According to r²SCAN and r²SCAN+rVV10, Cd<sub>5</sub>TeS<sub>4</sub> (space group I-4m2, tetragonal) (remark: signs depend on the cell's orientation) has a Pockels tensor component r<sub>51</sub> (electronic part) of 2.13 pm/V and a Pockels tensor component r<sub>13</sub> (electronic part) of 2.07 pm/V.